Computed values

- MgGa4O7 (space group #15): r2SCAN vib. entropy (50 K) 13 J/(mol K), vib. entropy (100 K) 53 J/(mol K), vib. entropy (200 K) 142 J/(mol K), vib. entropy (298 K) 220 J/(mol K), vib. entropy (600 K) 394 J/(mol K), vib. entropy (1000 K) 538 J/(mol K)
- MgPtTaO6 (space group #102): r2SCAN vib. entropy (50 K) 9.9 J/(mol K), vib. entropy (100 K) 37.8 J/(mol K), vib. entropy (200 K) 102.6 J/(mol K), vib. entropy (298 K) 162.9 J/(mol K), vib. entropy (600 K) 296.1 J/(mol K), vib. entropy (1000 K) 405.0 J/(mol K)
- BiSbAs (space group #8): r2SCAN+rVV10 cohesive energy 2.82 eV atom⁻¹, electronic density of states at the Fermi level N(EF) 0.07 per eV per atom, unrenormalised electronic heat capacity coefficient 0.48 mJ/(mol K²), density 7.73 g/cm3
- Ti3Co2Ag (space group #123): PBEsol+DMFT electronic specific-heat coefficient γ 29.370 mJ/(mol K²)
- Lu3Ni6Si2 (space group Im-3m): r2SCAN isochoric molar heat capacity at 50 K 67 J/(mol K), isochoric molar heat capacity at 100 K 162 J/(mol K), isochoric molar heat capacity at 200 K 233 J/(mol K), isochoric molar heat capacity at 298 K 254 J/(mol K), isochoric molar heat capacity at 600 K 270 J/(mol K), isochoric molar heat capacity at 1000 K 273 J/(mol K)
- glassy Zr17.7Ti15.7O66.7: r2SCAN+rVV10 (remark: a learned potential made the glass) S_vib(300 K) 2.15 k_B per atom, zero-point energy per atom 71.7 meV/atom
- Y8MgC4 (space group C2/m): r2SCAN energy above the hull (EAH) 52 meV/atom, cohesive energy 5.35 eV atom⁻¹, electronic density of states at the Fermi level N(EF) 0.49 per eV per atom, unrenormalised electronic heat capacity coefficient 14.9 mJ/(mol K²), density 4.42 g/cm3
- BaMgAgZn2 (space group #44): r2SCAN energy above the hull (EAH) 67 meV/atom, cohesive energy 2.08 eV atom⁻¹, electronic density of states at the Fermi level N(EF) 0.58 per eV per atom, unrenormalised electronic heat capacity coefficient 6.80 mJ/(mol K²), density 5.49 g/cm3
- CaNi4Ga (space group #65): r2SCAN energy above the hull (EAH) 0.0 meV/atom, cohesive energy 4.21 eV atom⁻¹, electronic density of states at the Fermi level N(EF) 0.66 per eV per atom, unrenormalised electronic heat capacity coefficient 9.30 mJ/(mol K²), density 6.87 g/cm3
- Sc3Pd5Zn (space group #193): r2SCAN energy above the hull (EAH) 54 meV/atom, cohesive energy 4.61 eV atom⁻¹, electronic density of states at the Fermi level N(EF) 0.48 per eV per atom, unrenormalised electronic heat capacity coefficient 10.17 mJ/(mol K²), density 8.13 g/cm3
- MoCrNi2 (space group #123): r2SCAN energy above the hull (EAH) 104 meV/atom, cohesive energy 4.54 eV atom⁻¹, electronic density of states at the Fermi level N(EF) 0.54 per eV per atom, unrenormalised electronic heat capacity coefficient 5.08 mJ/(mol K²), density 9.07 g/cm3
- Y3RuAg2 (space group #123): r2SCAN energy above the hull (EAH) 10 meV/atom, cohesive energy 4.43 eV atom⁻¹, electronic density of states at the Fermi level N(EF) 0.62 per eV per atom, unrenormalised electronic heat capacity coefficient 8.82 mJ/(mol K²), density 7.24 g/cm3
- ordered Hf2.5Ti2.5Sn3 (space group #38): r2SCAN energy above the hull (EAH) 0.0 meV/atom, cohesive energy 5.14 eV atom⁻¹, electronic density of states at the Fermi level N(EF) 0.58 per eV per atom, unrenormalised electronic heat capacity coefficient 11.04 mJ/(mol K²), density 9.49 g/cm3, DFT+SOC formation energy -0.467 eV atom⁻¹
- Nb2Mn3Ge (space group P63/mmc): r2SCAN energy above the hull (EAH) 16 meV/atom, cohesive energy 4.64 eV atom⁻¹, electronic density of states at the Fermi level N(EF) 0.66 per eV per atom, unrenormalised electronic heat capacity coefficient 9.30 mJ/(mol K²), density 7.97 g/cm3
- Sc6WO12 (space group #148): harmonic phonons in HSE06 (as a correction to r2SCAN's) phonon entropy at 298 K calculated with the HSE06 hybrid functional 323 J/(mol K), HSE06 harmonic constant-volume heat capacity CV at 298 K 353 J/(mol K), first phononic band gap edge ratio ω_top/ω_bottom from HSE06 (1 when there is no gap) 1.11, ω_max(Γ) (HSE06, no LO-TO splitting) 859 cm-1, HSE06 most negative phonon frequency (0 if no imaginary modes) 0 cm-1, minimum Γ-point optical mode frequency with the HSE06 hybrid functional (imaginary modes negative) 135 cm-1; vs experimental value: standard entropy = 351 J/(mol K)
- AgOF2 (space group #5): r2SCAN+rVV10 vib. entropy (50 K) 21.2 J/(mol K), vib. entropy (100 K) 50.4 J/(mol K), vib. entropy (200 K) 96.8 J/(mol K), vib. entropy (298 K) 129.6 J/(mol K), vib. entropy (600 K) 193.2 J/(mol K), vib. entropy (1000 K) 242.4 J/(mol K)
- Ta2Mo5Co (space group Pmmm): PBEsol+DMFT electronic specific-heat coefficient γ 48.112 mJ/(mol K²)
- Sr3AuGe3 (space group #12): r2SCAN energy above the hull (EAH) 0.0 meV/atom, cohesive energy 3.66 eV atom⁻¹, electronic density of states at the Fermi level N(EF) 0.30 per eV per atom, unrenormalised electronic heat capacity coefficient 4.97 mJ/(mol K²), density 5.91 g/cm3, DFT+SOC formation energy -0.747 eV atom⁻¹
- Sc4SnGeN2 (space group #187): r2SCAN energy above the hull (EAH) 69 meV/atom, cohesive energy 5.52 eV atom⁻¹, electronic density of states at the Fermi level N(EF) 0.29 per eV per atom, unrenormalised electronic heat capacity coefficient 5.52 mJ/(mol K²), density 5.13 g/cm3, DFT+SOC formation energy -1.419 eV atom⁻¹
- Na3Mn3CrSe8 (space group #166): r2SCAN energy above the hull (EAH) 9 meV/atom, cohesive energy 3.40 eV atom⁻¹, electronic density of states at the Fermi level N(EF) 0.32 per eV per atom, unrenormalised electronic heat capacity coefficient 11.1 mJ/(mol K²), density 4.58 g/cm3
- Nb3Ir2Pt (space group P4/mmm): r2SCAN energy above the hull (EAH) 0.0 meV/atom, cohesive energy 7.17 eV atom⁻¹, electronic density of states at the Fermi level N(EF) 0.79 per eV per atom, unrenormalised electronic heat capacity coefficient 11.22 mJ/(mol K²), density 14.88 g/cm3, DFT+SOC formation energy -0.629 eV atom⁻¹
- Ba2Ca2Mg (space group #139): r2SCAN energy above the hull (EAH) 32 meV/atom, cohesive energy 2.00 eV atom⁻¹, electronic density of states at the Fermi level N(EF) 0.83 per eV per atom, unrenormalised electronic heat capacity coefficient 9.75 mJ/(mol K²), density 2.66 g/cm3
- ScFe4Si2(001) surface (space group #136), 7.4 Å film: PBEsol+DMFT electronic specific-heat coefficient γ 94.22 mJ/(mol K²)
- LaCo4 (space group #139): r2SCAN energy above the hull (EAH) 87 meV/atom, cohesive energy 4.51 eV atom⁻¹, electronic density of states at the Fermi level N(EF) 0.67 per eV per atom, unrenormalised electronic heat capacity coefficient 7.90 mJ/(mol K²), density 7.79 g/cm3
- Ga2AlP2N (space group #8): PBEsol wavenumber of the lowest-lying optical phonon at the Brillouin zone centre (negative if imaginary) 109.1 cm-1, directionally averaged linear coefficient of thermal expansion (CTE) at 300 K 4.849 ppm/°C, average Grüneisen parameter at 300 K 0.755, heat capacity at 300 K under constant pressure 122.64 J/(mol K), entropy (298.15 K) 133.14 J/(mol K)
- Rb3TlCd2F9 (space group #164): r2SCAN energy above the hull (EAH) 61 meV/atom, cohesive energy 3.52 eV atom⁻¹, electronic density of states at the Fermi level N(EF) 0.18 per eV per atom, unrenormalised electronic heat capacity coefficient 6.1 mJ/(mol K²), density 5.21 g/cm3, DFT+SOC formation energy -2.546 eV atom⁻¹
- YCoC2 (space group #38): r2SCAN energy above the hull (EAH) 5 meV/atom, cohesive energy 6.40 eV atom⁻¹, electronic density of states at the Fermi level N(EF) 0.35 per eV per atom, unrenormalised electronic heat capacity coefficient 3.32 mJ/(mol K²), density 5.98 g/cm3
- MnP-type nickel monosilicide (NiSi): r2SCAN, harmonic, at constant volume r2SCAN harmonic phonon heat capacity at 298 K 43.2 J/(mol K); vs experimental value: heat capacity = 10.9 cal/(mol K) (293 K)
- TiAl2Si (space group I-4m2), on the lattice of ZrAl2Si: PBEsol+DMFT electronic specific-heat coefficient γ 3.476 mJ/(mol K²)
- MoNi3Rh3 (space group P63/m): r2SCAN energy above the hull (EAH) 71 meV/atom, cohesive energy 5.21 eV atom⁻¹, electronic density of states at the Fermi level N(EF) 0.93 per eV per atom, unrenormalised electronic heat capacity coefficient 15.40 mJ/(mol K²), density 10.83 g/cm3
- Mn3Ge (space group #223): r2SCAN energy above the hull (EAH) 74 meV/atom, cohesive energy 3.47 eV atom⁻¹, electronic density of states at the Fermi level N(EF) 0.57 per eV per atom, unrenormalised electronic heat capacity coefficient 5.40 mJ/(mol K²), density 7.04 g/cm3; vs experimental value: Mn3Ge (phase not stated): Sommerfeld coefficient = 22.48 mJ/(mol K²) (single crystal, fit over 2-15 K, low-temperature specific heat)
- Ru3AlCo3 (space group #160), -2.4% uniaxial strain along [0001]: PBEsol+DMFT (remark: not the ground state) electronic specific-heat coefficient γ 56.665 mJ/(mol K²)